- tetragonal CuAg₃Au₄ [#139]: HSE06 calculated bandgap energy 0.0 eV
- monoclinic Hf₄GeSb₇ [#6]: r²SCAN Hf-5d N(E_F) per eV per Hf atom 0.37, Ge-4s N(E_F) per eV per Ge atom 0.052, Ge-4p N(E_F) per eV per Ge atom 0.13, Sb-5s N(E_F) per eV per Sb atom 0.027, Sb-5p N(E_F) per eV per Sb atom 0.20
- trigonal MgZnO₂ [#156]: MACE-MPA-0+D3(BJ) (machine-learned potential) volume per atom 12 Å^3/atom
- cubic Ti₇TaC₈ [#225], T = 600 K: r²SCAN (remark: metallic, and in good metals electrons carry most of the heat; by r2SCAN, their part is 55 W/(m K) at 300 K; the lattice part leaves out scattering by electrons, so may be too high) κ_L 12 W m-1 K-1, lattice contribution to thermal conductivity in the isotopically pure limit 13 W m-1 K-1, lattice thermal conductivity at a grain size of 100 nm 8.7 W m-1 K-1, lattice thermal diffusivity 3.4 mm²/s, volumetric specific heat at constant volume 3.64 MJ/(m³ K), heat-capacity-weighted anharmonic phonon linewidth as a percentage of frequency 1.2